Co2B (space group I4/mcm), +0.8% biaxial strain in the (001) plane by PBEsol+DMFT => largest lasting magnetic moment of any d shell in the paramagnetic regime 0.463 μB, maximum equal-time d-shell moment 1.498 μB, quasi-particle mass in units of the bare band mass 1.792
Mn3Pt intermetallic (space group Pmmn, no. 59) by DFT (r2SCAN) => number of 3d electrons per manganese atom in filled states 5.5, Mn 3d-band center vs. E_F (occupied states) -3.36 eV, number of 5d electrons per platinum atom in filled states 9.1, Pt 5d-band center vs. E_F (occupied states) -3.89 eV
Al4CN2O (space group I-42m, no. 121), neutral N(C) defect, supercell of 40 atoms by mBEEF (remark: doubtful) => total spin moment m_s of the cell 0.407 μB, highest spin moment of any atom 0.004 μB
strontium zirconium titanium oxide (Sr4ZrTi3O12) (space group P4/mmm, no. 123), (001) slab, top layer SrO, then TiO2, SrO, TiO2, SrO and TiO2, from the bulk band edges by hybrid DFT (HSE06) => conduction band minimum below the vacuum level 1.16 eV
rubidium thallium scandium selenide (RbTlSc2Se4) (space group P-6m2, no. 187), fixed RbTlSc2S4 cell by DFT (PBEsol) => C33 139.5 GPa, C44 50.38 GPa, Poisson's ratio (Hill) 0.294, speed of sound (longitudinal, polycrystalline) 4.449 km/s, transverse elastic wave velocity in the polycrystal 2.402 km/s, elastic Debye temperature θ_D 281.6 K
lithium hafnium sulfide (Li2HfS3) (space group C2/m, no. 12) by DFT (r2SCAN) => electron effective mass along b 0.42 m₀, m_e* (5° from [101]) 0.47 m₀, m_e* (5° from [10−1]) 1.5 m₀
CsBaLaCl6 (space group P-31c) by r²SCAN+rVV10 shifted to the HSE06 gap => lowest photon energy with direct absorption coefficient α_dir ≥ 1 μm⁻¹ 6.82 eV, theoretical optical absorption onset relative to E_g 0.05 eV, lowest photon energy with direct absorption coefficient α_dir ≥ 10 μm⁻¹ 6.86 eV, optical absorption coefficient for vertical transitions at a wavelength of 589 nm 0.00 per μm, ideal solar cell efficiency η (thickness L = 0.5 μm, direct absorption) 0.0 %
RbAsClF3 (space group P-1, no. 2) by hybrid DFT (HSE06) => theoretical E_g^dir 5.93 eV, bandgap calculated with spin–orbit coupling (SOC) 5.82 eV
Zn5MgSeTe5 (space group P3m1, no. 156) by SCAN0 => theoretical bandgap energy 3.13 eV
Y2Au in contact with O-terminated diamond (100) by DFT (r2SCAN) => energy per unit interface area -5.36 J m⁻²
dysprosium aluminum tungsten oxide (DyAlWO6) (space group Pna2_1, no. 33), temperature: 300 by DFT (r2SCAN) => maximum directional lattice thermal conductivity at room temperature from the Boltzmann transport equation with r2SCAN 8.71 W m⁻¹ K⁻¹, average lattice thermal conductivity κ_L at room temperature without isotope scattering (Boltzmann transport equation, r2SCAN) 7.29 W m⁻¹ K⁻¹, four-phonon scattering fraction for heat-carrying modes at room temperature from the Boltzmann transport equation with r2SCAN 2.6 %, mean free path above which phonons carry half of the heat at room temperature (Boltzmann transport, r²SCAN) 58.2 nm, lattice thermal conductivity along the a axis at room temperature from the Boltzmann transport equation with r2SCAN 5.58 W m⁻¹ K⁻¹, κ_ph(300 K) parallel to b from the Peierls–Boltzmann equation at the r²SCAN level 7.40 W m⁻¹ K⁻¹
zinc indium gallium oxide (ZnInGaO4) (space group R3m, no. 160), F(i) defect by hybrid DFT (HSE06) (remark: further charges may be stable) => transition level ε(+1/−1) measured from the VBM 0.86 eV, transition level ε(+1/−1) measured down from the CBM 2.17 eV